Simulation summary

crystal	space group	method	real relative permittivity (n² − k²) at 633 nm	ε_2 at 633 nm
MgHf3Ru2	P4/mmm, tetragonal	DFT (r2SCAN)	-0.71	30
ordered Y3SnTe0.5Se1.5	C2/m, monoclinic	r2SCAN+rVV10	4.8	10
Hf6NbZn5	Immm, orthorhombic	DFT (r2SCAN)	5.0	23
La6FeNiIn2	I4mm	DFT (r2SCAN)	-0.82	18
MnRh5Ir2	I4/mmm	DFT (r2SCAN)	-24	38
L21 Ni2ZnGe	-	DFT (r2SCAN)	2.5	9.1
ScMg3Cu8	P3m1, trigonal	DFT (r2SCAN)	-13	16
FeCo5	P-3m1, trigonal	DFT (r2SCAN)	-2.6	13
Cu5Zn5Ga2	R-3m, rhombohedral	DFT (r2SCAN)	-5.3	22
CaZnSn	P63mc, hexagonal	DFT (r2SCAN)	37	30
ScNi3Al2	P6/mmm, hexagonal	DFT (r2SCAN)	-5.3	13
CaZr3Rh4	R-3m, rhombohedral	DFT (r2SCAN)	0.00	15
Ti2PtZn	I4/mmm, tetragonal	DFT (r2SCAN)	-4.1	14
Ta5As4	I4/m, tetragonal	DFT (r2SCAN)	2.1	18
CaPdGe3	P2/m, monoclinic	DFT (r2SCAN)	2.9	14
CrFeRu2	P4/mmm, tetragonal	DFT (r2SCAN)	-2.1	36
MnAu6Ge	I4/mmm, tetragonal	DFT (r2SCAN)	-8.8	16
Rh2FeGa	Fm-3m, cubic	DFT (r2SCAN)	14	25
LaMg11Al	C2/m, monoclinic	DFT (r2SCAN)	-24	21
CaIrGaSn	Cmc21, orthorhombic	DFT (r2SCAN)	-2.8	13
RhIr5	P4/mmm, tetragonal	DFT (r2SCAN)	-24	38
Sc2Co	I4/mmm	DFT (r2SCAN)	2.8	20
HfZrIrPd	F-43m, cubic	DFT (r2SCAN)	-7.3	9.6
TiTaGaN	P-6m2	DFT (r2SCAN)	5.0	19